With r2SCAN meta-GGA, we obtain for Ba2MgF6 in I4/mmm a volume of the unit cell of 266.6 Å³ and a number of formula units Z of 2. With MACE-MPA-0 (machine-learned potential), we obtain for ZrSi₃O₈ in P3m1, No. 156 a volume of the unit cell (Z = 1) of 243.1 Å³.